Computed values

DFT-HSE06 gives C11H18N4S3 in P21, #4 a theoretical E_g (direct) of 3.68 eV and a theoretical electronic band gap E_g with SOC included of 3.35 eV.
DFT-HSE06 gives InAlTe3 in Cc a theoretical E_g (direct) of 1.86 eV and a theoretical electronic band gap E_g with SOC included of 1.43 eV.
DFT-r2SCAN gives Cu2In2SiS6 in Cc a hole effective mass along the b axis of 1.4 m0, an effective mass of holes at 4° to the c-axis of 2.1 m0 and a hole eff. mass (4° from bc-plane normal) of 3.9 m0.
r²SCAN+rVV10 predicts that Ba1 Cl4 Zn1 in Pnna, #52 (calculated at 300 K) has a lattice thermal conductivity along the a axis of 0.72 W/(m K), a lattice thermal conductivity along the b axis of 0.63 W/(m K) and a κ_ph ∥ c of 0.48 W/(m K).
GAM gives Ba2LaCoO6 in Fm-3m a density of states N(E) averaged over approximately E_F ± 0.2 eV of 0.642 states/eV per atom, a spin polarisation in the vicinity of the Fermi level of -98.72 % and a maximum local spin moment of 1.589 μ_B.
r²SCAN+rVV10 predicts that As1 Bi1 Hg1 in Cmcm, #63 has an average QTAIM atomic volume of Hg of 26.9 Å3, an average QTAIM atomic volume of Bi of 27.1 Å3 and an average QTAIM atomic volume of As of 25.3 Å3.
DFT-r2SCAN predicts that the 119Sn Mössbauer spectrum of Sr2Ni2Sn2N in C2/m has a Sn isomer shift relative to CaSnO3 or SnO2 of 1.99 mm/s, a quadrupolar splitting for Sn of -1.12 mm/s, an EFG tensor eigenvalue V_zz for Sn of 13.5 ×10²¹ V/m² and an EFG asymmetry parameter η at the Sn site of 0.06.
r²SCAN+rVV10 predicts that Ag1 Rb1 Se4 Y2 in Cmcm, #63 has an average electron effective mass of 0.78 m0.
DFT-r2SCAN predicts that orthorhombic KCdF3 in Pnma, #62 has a wavenumber of the most intense infrared band of 388 cm^-1, a highest infrared intensity among the vibrational modes of 151 km/mol, a total integrated IR intensity of 928 km/mol and a highest LO frequency of the IR-active modes of 461 cm^-1.
Boltzmann equation in r²SCAN+D4 gives W3Se2S4 in P-3m1 (temperature: 300) an isotropic average of the lattice thermal conductivity tensor at 300 K (Boltzmann transport, r2SCAN meta-GGA) of 91.19 W/(m K), an average frequency-normalised phonon broadening at 300 K from r2SCAN including dispersion interactions of 0.2 % and an off-diagonal fraction κ_OD/κ_L at 300 K (BTE, r2SCAN) of 0.00 %.
DFT-r2SCAN gives Ag2(HF)2(HF2)F2 in C2/c a magnetization of 0.072 T.
HSE06 + SOC predicts that Ag2 Ge1 O3 in P212121, #19 has an intrinsic Seebeck coefficient at 900 K with DOS scattering of -732 μV K⁻¹.
DFT-r2SCAN predicts that O2 Sr1 Zn1 in R-3m, #166 has an average on-site force constant of Sr of 123 N/m, an average on-site force constant of Zn of 294 N/m and an average on-site force constant of O of 192 N/m.
DFT-r2SCAN gives non-crystalline Fe0.79Si0.05B0.11C0.05 (remark: a learned potential made the glass) a mass density (ρ) of 7.222 g/cm³, an average coordination number of 12.085, an average bond length d_avg of 2.496 Å and a formation energy relative to the pure elements of 0.059 eV/atom.
DFT-r2SCAN predicts that Li7 O6 Pt1 in R3, #146 has a theoretical band gap of 0.00 eV.
rVV10 predicts that Hf2 S2 Se4 Ta1 in Cm, #8 has a formation energy of -1.20 eV/atom.
r²SCAN+U gives Cu1 F6 Fe1 in R-3, #148 a bulk modulus of 34 GPa.
MACE-MPA-0 (machine-learned potential) gives Cu1 Pt1 Ta1 in P-6m2, #187 an atomic volume of 15.1 Å³/atom.
DFT (LDA) gives In1 Sb3 Se3 Te3 in Pm, #6 (remark: without LO-TO splitting) a highest optical phonon frequency at Γ of 185 cm^-1.
PBEsol+DMFT predicts that the (001) surface of SrCuO4 in P-1 (6.1 Å film) has a long-time d-shell moment in the paramagnet (maximum over sites) of 0.019 μ_B, a maximum instantaneous local moment of a d shell of 0.817 μ_B and a quasiparticle mass enhancement of 1.009.
DFT-r2SCAN predicts that O 1s core electrons in O5 V1 Y2 in C2/c, #15 (reference: IrO2, in space group 136) has an initial-state core-level shift of -0.85 eV.
r²SCAN+rVV10 gives Ba3 S6 Sc2 in I4/mmm, #139 (calculated at 300 K) a κ_L of 2.1 W/(m K), a k_L (no isotope scattering) of 2.1 W/(m K), a phonon thermal conductivity κ_ph in grains of size 100 nm of 1.7 W/(m K), a lattice thermal diffusivity of 1.5 mm²/s, a C_V per unit volume of 1.40 MJ/(m³ K) and a heat-capacity-weighted anharmonic phonon linewidth as a percentage of frequency of 4.2.
r²SCAN+U gives Co1 O6 Ru1 Ti1 in P-31c, #163 a local magnetic moment on Co of 2.61 μ_B, a local magnetic moment on Ru of -1.14 μ_B and a local magnetic moment on O of -0.03 μ_B.
DFT-HSE06 predicts that the (Hf_La–Si_La) defect complex in A-type La2O3 (remark: the host may rearrange around Hf_La–Si_La(0)) has a total magnetic moment in charge state 0 of 0 μ_B.
DFT-r2SCAN gives In2 Y6 Zn1 in P-62m, #189 a normalized volume derivative of the magnetic moment, (V/M)(dM/dV) of 0.10 and a hydrostatic bulk modulus of 55.4 GPa.
DFT-r2SCAN gives Au1 Ti1 V1 in P4/nmm, #129 a distance between nearest vanadium atoms of 2.66 Å and a minimum Ti–Au interatomic distance of 2.73 Å.
r²SCAN+rVV10 shifted to the HSE06 gap gives YMgAlSe4 in Imma a static refractive index n(0) of 2.48, a high-frequency dielectric constant of 6.16, a refractive index n (λ = 589 nm) of 2.64, an optical birefringence (λ → ∞) of 0.019, a birefringence at 589 nm of 0.083 and a direct absorption onset at α = 1 μm⁻¹ of 2.49 eV.
DFT-r2SCAN gives B1 La1 Pt1 Rh2 in P4/mmm, #123 a formation energy of -0.80 eV/atom.
DFT-r2SCAN gives ordered W0.75Mo0.25Fe2 in P3m1, #156 a 5d-projected local density of states at the Fermi level per eV per tungsten atom of 0.71, a 4d-projected local density of states at the Fermi level per eV per molybdenum atom of 0.76 and a 3d-projected local density of states at the Fermi level per eV per iron atom of 0.56.
optB88-vdW gives Ag1 Ge3 La2 Zn4 in P-4m2, #115 a density of states N(E) averaged over approximately E_F ± 0.4 eV of 0.316 states/eV per atom.
r²SCAN+rVV10 gives a (111) slab of As1 Ge1 Y2 in Cmcm, #63 a surface energy σ of 1.01 J m-2.
PBEsol + SOC gives C8 Ta1 Ti7 in Fm-3m, #225 an electron-phonon resistivity at 300 K of 14.0 uOhm cm.